[r²SCAN+rVV10] La6SiP2Te3 [C2/m]: average net Bader charge per La atom = 1.59 e, average net Bader charge per Si atom = -1.91 e, average net Bader charge per P atom = -1.84 e, average net Bader charge per Te atom = -1.32 e
[DFT (r2SCAN)] Mn4Pt2Si [Pmmm]: maximum local magnetic moment = 3.99 Bohr magnetons, spontaneous magnetization = 0.00 T, Fermi-level spin polarization magnitude = 0.00 %, lowest energy among non-FM spin configurations, referenced to FM = -118 meV per magnetic atom
[r²SCAN+DMFT on the frontier bands at 600 K] ZrVO4 [P2/c], bands: r2scan, kelvin: 600: instantaneous local moment √⟨m_z²⟩ from DMFT for the frontier bands = 1 Bohr magnetons
[DFT (r2SCAN)] Cu2HgSiSe4 [I-42m], (1 0 1)-oriented surface, terminated by a half layer of Hg, with Se beneath, from the bulk band edges: CBM depth below vacuum = 4.58 eV
[DFT (r2SCAN)] Mg4HfN4 [C2/c]: theoretical lowest direct bandgap = 0.30 eV
[r²SCAN with HSE06 band edges] Cs2UO2(P2O7) [Pmmn], vanadium atom occupying a uranium lattice site: zero-phonon energy for electron capture at a centre of charge 0 = 2.89 eV, reorganisation energy λ for electron capture by a centre of charge 0 = 0.65 eV, mean phonon energy ħω for electron capture at q = 0 = 81 meV, vertical emission energy for radiative electron capture by the 0 state = 2.25 eV, emission linewidth at room temperature for electron capture by the 0 charge state = 0.56 eV
[DFT (r2SCAN)] Mo3S4 [R-3], (10-11) surface, ending in S over MoS: surface formation energy = 0.44 J/m²
[r²SCAN+rVV10] GeSi2Se6 [C2/c]: electron density-of-states effective mass = 0.64 m0, conduction band effective density of states Nc at room temperature = 1.3e+19 cm⁻³, energy distance from the lowest conduction band to the next = 0.73 eV, effective mass of holes = 1.1 m0, m*_DOS,h = 1.5 m0, hole effective density of states (Nv) at room temperature = 4.7e+19 cm⁻³
[r²SCAN+rVV10] Au3Sn2Bi2 [C2/m]: bismuth 6s occupation number per atom = 1.9, band center ε_6s − EF of occupied Bi states = -11.04 eV, bismuth 6p occupation number per atom = 3.2, band center ε_6p − EF of occupied Bi states = -3.15 eV
[MACE-MPA-0 (machine-learned potential)] Cd2SnGeSb4 [Ama2]: bulk modulus = 40 GPa
[r²SCAN+rVV10 with HSE06 band edges] ScPd3(100)/Na3PaF8(001) (remark: this method failed a lab check: a barrier's change between two metals on one substrate): n-type SBH = 0.196 eV, p-type SBH = 6.11 eV
[DFT (r2SCAN)] Bi3Mg2Sb3O14 [R-3m]: shear elastic modulus = 88.0 GPa, Young's modulus of elasticity = 224 GPa, Poisson's ratio ν = 0.27, ρ = 7.49 g/cc, bulk modulus = 165 GPa, universal anisotropy factor AU = 0.02
[DFT (PBEsol)] Sc2YAlN4 [P4mm]: atomic volume = 11.6 Å³/atom
[DFT (r2SCAN)] UPdGa [P-62m]: average net Bader charge per U atom = 1.40 e, average net Bader charge per Pd atom = -1.23 e, average net Bader charge per Ga atom = -0.17 e
[DFT (r2SCAN)] Ba(BF4)3 [P63/m]: bulk resistivity times mean free path along the axis where the product is largest = 385 ×10⁻¹⁶ Ω m², transport spin polarisation = -100 %
[DFT (r2SCAN)] Mg4RhZn3 [P4/mmm]: shear elastic modulus = 33.3 GPa, Young's modulus of elasticity = 86.7 GPa, Poisson's ratio ν = 0.30, ρ = 5.02 g/cc, bulk modulus = 72.9 GPa, universal anisotropy factor AU = 7.0
[DFT (r2SCAN)] YRuGa4 [P21/m]: unscreened plasma energy of the conduction electrons = 3.56 eV, smallest principal Drude plasma energy ħω_p = 2.97 eV, lowest bulk plasmon energy = 14.92 eV, plasmonic figure of merit −ε′/ε″ at 633 nm = 0.00, solar absorptance αs (opaque) = 39 %, VLT (10 nm film) = 19 %
[r²SCAN with hybrid band edges] amorphous Er0.6Nb0.4O1.9 on GaN (remark: a learned potential made the glass; this method failed a lab check: barrier for electrons; 4f levels left out): conduction-edge offset (barrier for electrons) = 1.147 eV
[r²SCAN+rVV10] Tl2In2SeS3 [Fmm2]: atomic volume = 26.0 Å³/atom
[hybrid DFT (HSE06)] Ba4CaU3O12 [C2/m]: theoretical Eg = 1.76 eV
[DFT (r2SCAN)] Fe2VSe4 [C2/m]: shear elastic modulus = 19.2 GPa, Young's modulus of elasticity = 47.8 GPa, Poisson's ratio ν = 0.24, ρ = 5.53 g/cc, bulk modulus = 20.3 GPa, universal anisotropy factor AU = 4.9
[DFT (r2SCAN)] InHfTaO6 [P42nm], (110) surface: surface ionization energy = 7.17 eV
[DFT (PBEsol)] TaFe4Au [F-43m]: a-axis length = 6.696 Å, ρ = 13.30 g/cc, average nearest-neighbor distance = 2.496 Å
[DFT (r2SCAN)] V8W3Al [R3m]: vanadium 3d occupation number per atom = 4.0, band center ε_3d − EF of occupied V states = -1.59 eV, tungsten 5d occupation number per atom = 5.0, band center ε_5d − EF of occupied W states = -2.07 eV, aluminum 3p occupation number per atom = 2.6, band center ε_3p − EF of occupied Al states = -2.88 eV
[DFT (r2SCAN)] monoclinic WO3 [P21/c], absolute temperature 300 K: frequency ω at which the normalized cumulative κL reaches 50% = 80 cm-1, frequency ω at which the normalized cumulative κL reaches 90% = 310 cm-1
[DFT (PBEsol)] Na2SnGeCl6 [R3], -0.5% uniaxial deformation along [1-100]: strain energy Es = 0.023 meV/atom, uniaxial stress σ (positive in tension) = -0.054 GPa
[DFT (r2SCAN)] Mn3Fe [Pm-3n]: ρ = 6.91 g/cc, energy relative to competing phases = 145 meV/atom, cohesive energy (E_coh) = 3.44 eV per atom, D(EF) = 0.79 per eV per atom
[DFT (r2SCAN)] Ta6GeBi [P4/nmm]: formation energy from the elements = -0.10 eV per atom
[DFT (LDA)] Ba2Pd2SeS3 [Pm]: theoretical Eg = 0.23 eV
[PBEsol on HSE06 bands + SOC] CsRbCa2As2 [P4mm]: orientation-averaged electron mobility at room temperature = 130.3 cm²/Vs, basal-plane electron mobility at room temperature = 134.6 cm²/Vs, c-axis electron mobility at room temperature = 121.6 cm²/Vs
[hybrid DFT (HSE06)] Nb6TiPt [Pm-3]: theoretical Eg = 0.00 eV
[hybrid DFT (HSE06)] Bi3O4Br [P4/mmm], cadmium atom occupying a bismuth lattice site (Cd_Bi) (8-fold site), 1/12 substitution: theoretical max. energy gap near EF = 1.710 eV, theoretical ε(lowest unoccupied) − ε(highest occupied) = 0.000 eV